Computed values

compound, space group, method, remark, net spin moment [μB/atom]
Y₂IrO₆, P4₂/mnm, r2SCAN meta-GGA, -, 0.00
MoCr2Pt8, C2/m, r2SCAN meta-GGA, -, 0.00
iron(II) molybdate (FeMoO₄), P-1, r2SCAN+U, -, 0.00
Sm₃Au₃Sb₄, I-43d, r2SCANh, 4f moments left out, 0.00